Computed values

RuNi3Al4 in P4/mmm by PBEsol → conventional cell volume 97.19 Å³, number of formula units Z 1
CsTh2(PO4)3 in C2/c by r2SCAN → volume of the conventional unit cell 1003 Å³, number of atoms in the cell 72
CoTeS in Pmn2_1 by BEEF-vdW → unit-cell volume (Z = 2) 111.3 Å³
CdZnSe2 in R-3m by PET-OMAD-S (machine-learned potential) → conventional cell volume (hexagonal axes) 243.1 Å³, number of formula units Z 3
Sn2Bi2TeS4 in Cm by r2SCAN → conventional cell volume 528.7 Å³, number of formula units Z 2, volume per atom 29.37 Å³
Zn4Si2O7(OH)2 in Cm by r2SCAN → cell volume V (Z = 2) 450.2 Å³
Na2TiF6 (sodium fluorotitanate) in P-31m by HSE06 → unit cell volume 117.6 Å³, number of atoms in the cell 9, volume per atom 13.07 Å³
ordered CdS0.5Se0.5 in P3m1 by PET-OMat-S (machine-learned potential) → unit cell volume (4 atoms) 112.0 Å³, volume per atom 28.00 Å³
RbTlAg2Cl6 in R3 by r2SCAN+rVV10 → unit cell volume (hexagonal axes) 800.1 Å³, number of formula units Z 3
La(CN2)Cl in P21/m by r2SCAN+rVV10 → cell volume (Z = 2) 158.4 Å³, volume per atom 15.84 Å³
Pt2Ge in Pnma by r2SCAN → unit-cell volume 188.3 Å³, number of atoms in the cell 12
Ca2NbN3 in C2/c by PET-OMat-S (machine-learned potential) → cell volume V 376.3 Å³, number of formula units Z 4
NaAgRuBr6 in P-31c by r2SCAN+rVV10 → conventional cell volume 479.5 Å³, number of atoms in the cell 18, volume per atom 26.64 Å³
PtSe2 (platinum(IV) selenide) in R-3m by r2SCAN+rVV10 → cell volume V (hexagonal axes) 203.9 Å³, number of atoms in the cell 9
AgCrS2 (silver chromium disulfide) in R3m by PBEsol → unit cell volume (hexagonal axes, Z = 3) 209.0 Å³
Ag2CdPb in F-43m by PBE+D3(BJ) → unit cell volume 338.9 Å³, number of formula units Z 4
MnPtCuZn in F-43m by r2SCAN → unit-cell volume 221.3 Å³, number of formula units Z 4
ZnGeS2 in R-3m by PBEsol → unit cell volume (hexagonal axes) 209.5 Å³, number of formula units Z 3, volume per atom 17.46 Å³
BeCd5S2Te4 in P3m1 by PET-OMat-S (machine-learned potential) → volume of the conventional unit cell 366.4 Å³, number of formula units Z 1
Ga3Al2AsSb4 in Imm2 by PET-OMAD-S (machine-learned potential) → conventional cell volume 550.1 Å³, number of formula units Z 2
WRuAl in P-62m by PBE → unit cell volume 136.3 Å³, number of formula units Z 3
CaRu2O6 in Pmn2_1 by r2SCAN → cell volume V 211.3 Å³, number of atoms in the cell 18, volume per atom 11.74 Å³
TiNb3 in Fm-3m by r2SCAN → volume of the conventional unit cell (Z = 4) 285.4 Å³, volume per atom 17.84 Å³
SrSe2Te in P-421m by HSE06 → unit-cell volume (Z = 2) 221.6 Å³, volume per atom 27.70 Å³
TaRuN2 in Pmm2 by HSE06 → cell volume V 44.42 Å³, number of formula units Z 1
BaCaMg4Bi4 in Cmme by PBEsol → cell volume 1209 Å³, number of formula units Z 4
Ra2YbRuO6 in Fm-3m by r2SCAN → volume of the conventional unit cell 589.6 Å³, number of atoms in the cell 40
BaMnO3 (barium manganese trioxide) in P6_3mc by HSE06+D3 → unit cell volume (10 atoms) 131.8 Å³
Al2PI2Cl in I-42d by r2SCAN → volume of the unit cell 2992 Å³, number of atoms in the cell 96, volume per atom 31.17 Å³
Hf3Rh2Au3 in P-62m by r2SCAN → cell volume V (8 atoms) 144.4 Å³
VWGe4 in C2/m by HSE06 → unit cell volume 175.2 Å³, number of atoms in the cell 12, volume per atom 14.60 Å³
CsCmW2O8 in C2/c by r2SCAN → unit-cell volume (48 atoms) 684.5 Å³